{"formula": "Pb2ZnO3", "sg": "C2/m", "xc": "r2SCAN", "unit-cell volume (24 atoms) [Å³]": 469.9, "volume per atom [Å³]": 19.58}